Computed values

Q: What does r²SCAN give for the Fe₈Co₃Au(100) surface (#123)?
A: The surface energy is 2.33 J/m².

Task: estimate the r²SCAN result for the Cs₂NaTlF₆(111) surface (#225).
Answer: surface energy 0.41 J/m²

Q: What does r²SCAN give for the (310) surface of KWO3 (Pm-3m)?
A: The surface energy is 1.18 J/m².

Task: estimate the r2SCAN+rVV10 result for the In₃BiTe(001) surface (#11) (outermost layer In, subsurface Te).
Answer: surface energy 0.37 J/m²

Q: What does r²SCAN give for the In₇SbSi₈O₂₈(100) surface (#5)?
A: The surface energy is 1.05 J/m².

Q: What does r²SCAN give for the tetragonal spinel LiZnNbO₄(110) surface (outermost layer a half-occupied layer of Zn, subsurface Li₂O₂)?
A: The surface energy is 0.89 J/m².

Q: What does GGA-PBEsol give for the (101) surface of Pt5PdZn4 (P4/mmm) (11.1 Å film)?
A: The surface energy is 1.99 J/m².

Task: estimate the r2SCAN+rVV10 result for the (111) surface of Sr4As2Te (Fd-3m) (ending in half a plane of As over Te).
Answer: surface energy 0.75 J/m²

Q: What does r²SCAN give for the double perovskite Nd₂MgTiO₆(113̄) surface?
A: The surface energy is 1.34 J/m².

Task: estimate the r²SCAN result for the L21 Co₂TaAl(111) surface.
Answer: surface energy 3.11 J/m²

Q: What does r²SCAN give for the NaCd₃O₄(310) surface (#221)?
A: The surface energy is 0.90 J/m².

Q: What does r²SCAN give for the wurtsalt ZnZrN₂(112̄0) surface (9.8 Å thick film)?
A: The surface energy is 1.57 J/m².